First-principles data

- ZrRhCuGa (space group #216): r²SCAN Zr 4d contribution to N(E_F) in states per eV per Zr atom 1.08, Rh 4d contribution to N(E_F) in states per eV per Rh atom 0.52, Cu 3d contribution to N(E_F) in states per eV per Cu atom 0.27, Ga 4s contribution to N(E_F) in states per eV per Ga atom 0.031, Ga 4p contribution to N(E_F) in states per eV per Ga atom 0.48
- LaCoZr2N4 (space group #63): r²SCAN La 5d contribution to N(E_F) in states per eV per La atom 0.11, La 4f contribution to N(E_F) in states per eV per La atom 0.046, Co 3d contribution to N(E_F) in states per eV per Co atom 0.50, Zr 4d contribution to N(E_F) in states per eV per Zr atom 0.20, N 2p contribution to N(E_F) in states per eV per N atom 0.061
- Y2Cu7Al3 (space group #10): r²SCAN Y 4d contribution to N(E_F) in states per eV per Y atom 0.79, Cu 3d contribution to N(E_F) in states per eV per Cu atom 0.11, Al 3p contribution to N(E_F) in states per eV per Al atom 0.45
- Sr2LaCu3O7 (space group Pmmm): r²SCAN Sr 4d contribution to N(E_F) in states per eV per Sr atom 0.012, La 5d contribution to N(E_F) in states per eV per La atom 0.010, La 4f contribution to N(E_F) in states per eV per La atom 0.012, Cu 3d contribution to N(E_F) in states per eV per Cu atom 0.34, O 2p contribution to N(E_F) in states per eV per O atom 0.17
- YScAgAu (space group #99): r²SCAN Y 4d contribution to N(E_F) in states per eV per Y atom 0.77, Sc 3d contribution to N(E_F) in states per eV per Sc atom 0.85, Ag 4d contribution to N(E_F) in states per eV per Ag atom 0.057, Au 5d contribution to N(E_F) in states per eV per Au atom 0.073
- Mg9InAl2 (space group #123): r²SCAN In 5s contribution to N(E_F) in states per eV per In atom 0.066, In 5p contribution to N(E_F) in states per eV per In atom 0.68, Al 3p contribution to N(E_F) in states per eV per Al atom 0.69
- ZrRhIn2 (space group I4/mmm): r²SCAN Zr 4d contribution to N(E_F) in states per eV per Zr atom 0.89, Rh 4d contribution to N(E_F) in states per eV per Rh atom 1.02, In 5s contribution to N(E_F) in states per eV per In atom 0.043, In 5p contribution to N(E_F) in states per eV per In atom 0.26
- Y2Ta4Al3N3 (space group #15): r²SCAN Y 4d contribution to N(E_F) in states per eV per Y atom 0.47, Ta 5d contribution to N(E_F) in states per eV per Ta atom 0.73, Al 3p contribution to N(E_F) in states per eV per Al atom 0.15, N 2p contribution to N(E_F) in states per eV per N atom 0.11